First-principles data

Calculations on F₁₁NaZnZr₂ in No. 12 with r2SCAN yield a unit cell volume (30 atoms) of 425.7 Å³.

Calculations on CoGeTe in No. 14 with PBE yield a unit cell volume (Z = 4) of 219.5 Å³.

Calculations on chalcopyrite BeSiAs2 in I-42d with HSE06 yield a unit cell volume (Z = 4) of 301.8 Å³.

With PBEsol, we obtain for Ag₂CuSn in No. 156 a unit cell volume (Z = 3) of 210.9 Å³.